HSE06 hybrid DFT gives MgFeV(P2O7)2 in P1 a max. abs. magnetic moment per Fe atom (within atomic spheres) of 4.08 μB and a max. abs. magnetic moment per V atom (within atomic spheres) of 1.52 μB.
HSE06 hybrid DFT predicts that rubidium palladium fluoride (Rb3PdF6) in P2_1/c has a max. abs. magnetic moment per Pd atom (within atomic spheres) of 0.62 μB and a max. abs. magnetic moment per F atom (within atomic spheres) of 0.12 μB.
HSE06 hybrid DFT gives C16H18CuN4O12 in P-1 a max. abs. magnetic moment per Cu atom (within atomic spheres) of 0.77 μB.
HSE06 hybrid DFT predicts that K2UI5 in Pnma has a max. abs. magnetic moment per U atom (within atomic spheres) of 2.87 μB.
HSE06 hybrid DFT predicts that tungsten oxide (W3O8) in Cmmm has a max. abs. magnetic moment per W atom (within atomic spheres) of 0.45 μB.
HSE06 hybrid DFT gives pyroxene SrMnGe2O6 a max. abs. magnetic moment per Mn atom (within atomic spheres) of 4.26 μB.
HSE06 hybrid DFT gives potassium copper molybdenum chloride (KCu2MoCl8) in P-1 a max. abs. magnetic moment per Mo atom (within atomic spheres) of 1.37 μB and a max. abs. magnetic moment per Cu atom (within atomic spheres) of 0.35 μB.
HSE06 hybrid DFT predicts that copper zinc iridium oxide (CuZnIrO4) in Imma has a max. abs. magnetic moment per Cu atom (within atomic spheres) of 0.72 μB, a max. abs. magnetic moment per Ir atom (within atomic spheres) of 0.50 μB and a max. abs. magnetic moment per O atom (within atomic spheres) of 0.16 μB.
HSE06 hybrid DFT predicts that Ba2AgTeO6 in I4/m has a max. abs. magnetic moment per Ag atom (within atomic spheres) of 0.49 μB and a max. abs. magnetic moment per O atom (within atomic spheres) of 0.10 μB.
HSE06 hybrid DFT predicts that V3OI7 in P3m1 has a max. abs. magnetic moment per V atom (within atomic spheres) of 1.60 μB.
HSE06 hybrid DFT gives Fe5O2F8 in P2_1 a max. abs. magnetic moment per Fe atom (within atomic spheres) of 3.90 μB and a max. abs. magnetic moment per O atom (within atomic spheres) of 0.20 μB.
HSE06 hybrid DFT predicts that Dy2Co(SO4)2(TeO3)2 in P-1 (remark: 4f moments left out) has a max. abs. magnetic moment per Co atom (within atomic spheres) of 2.63 μB.
HSE06 hybrid DFT predicts that CaFe3Si2O8(OH) in Pnma has a max. abs. magnetic moment per Fe atom (within atomic spheres) of 3.79 μB and a max. abs. magnetic moment per O atom (within atomic spheres) of 0.11 μB.
HSE06 hybrid DFT gives KCo(HCO2)3 in C2/c a max. abs. magnetic moment per Co atom (within atomic spheres) of 2.67 μB.
HSE06 hybrid DFT gives CsUF5 in Imma a max. abs. magnetic moment per U atom (within atomic spheres) of 1.63 μB.
HSE06 hybrid DFT predicts that calcium zinc rhodium oxide (Ca2ZnRhO5) in Cmc2_1 has a max. abs. magnetic moment per Rh atom (within atomic spheres) of 0.56 μB.
HSE06 hybrid DFT predicts that francium rubidium ruthenium fluoride (Fr2RbRuF6) in Fm-3m has a max. abs. magnetic moment per Ru atom (within atomic spheres) of 0.66 μB.
HSE06 hybrid DFT gives nickel iron protactinium oxide (NiFePa2O8) in I-4 a max. abs. magnetic moment per Fe atom (within atomic spheres) of 3.90 μB, a max. abs. magnetic moment per Ni atom (within atomic spheres) of 2.06 μB and a max. abs. magnetic moment per O atom (within atomic spheres) of 0.14 μB.
HSE06 hybrid DFT predicts that calcium iron niobium oxide (Ca2FeNb2O8) in C2/c has a max. abs. magnetic moment per Fe atom (within atomic spheres) of 3.43 μB.
HSE06 hybrid DFT gives TlVAsI6 in P312 a max. abs. magnetic moment per V atom (within atomic spheres) of 2.67 μB.
HSE06 hybrid DFT predicts that Rb3MoF7 in Cm has a max. abs. magnetic moment per Mo atom (within atomic spheres) of 1.18 μB.
HSE06 hybrid DFT gives copper chromium protactinium oxide (CuCr2PaO8) in I-4m2 a max. abs. magnetic moment per Cr atom (within atomic spheres) of 1.48 μB.
HSE06 hybrid DFT gives FeTi3V2(PO4)6 in R3 a max. abs. magnetic moment per Fe atom (within atomic spheres) of 3.47 μB and a max. abs. magnetic moment per V atom (within atomic spheres) of 2.31 μB.
HSE06 hybrid DFT predicts that Mn2Sb3O5I3 in P-1 has a max. abs. magnetic moment per Mn atom (within atomic spheres) of 4.21 μB.
HSE06 hybrid DFT gives strontium iron gallium oxide (Sr2FeGaO5) in Cmc2_1 a max. abs. magnetic moment per Fe atom (within atomic spheres) of 3.84 μB and a max. abs. magnetic moment per O atom (within atomic spheres) of 0.23 μB.
HSE06 hybrid DFT predicts that silver ruthenium oxide (AgRuO4) in I4_1/a has a max. abs. magnetic moment per Ru atom (within atomic spheres) of 0.36 μB.
HSE06 hybrid DFT predicts that magnesium manganese oxide (Mg3MnO4) in I4/mmm has a max. abs. magnetic moment per Mn atom (within atomic spheres) of 4.17 μB.
HSE06 hybrid DFT predicts that rubidium cobalt fluoride (Rb3CoF6) in C2/m has a max. abs. magnetic moment per Co atom (within atomic spheres) of 3.22 μB and a max. abs. magnetic moment per F atom (within atomic spheres) of 0.10 μB.
HSE06 hybrid DFT gives calcium indium nitride (Ca7InN4) in Pbam a max. abs. magnetic moment per In atom (within atomic spheres) of 0.30 μB.
HSE06 hybrid DFT gives barium cobalt ruthenium oxide (Ba2CoRuO6) in Cm a max. abs. magnetic moment per Co atom (within atomic spheres) of 2.92 μB, a max. abs. magnetic moment per Ru atom (within atomic spheres) of 1.55 μB and a max. abs. magnetic moment per O atom (within atomic spheres) of 0.25 μB.
HSE06 hybrid DFT gives lanthanum copper oxide (La2Cu2O5) in P4_2/m a max. abs. magnetic moment per Cu atom (within atomic spheres) of 0.67 μB and a max. abs. magnetic moment per O atom (within atomic spheres) of 0.16 μB.
HSE06 hybrid DFT predicts that magnesium aluminum titanium oxide (Mg30AlTiO32) in P4/mmm has a max. abs. magnetic moment per Ti atom (within atomic spheres) of 1.75 μB.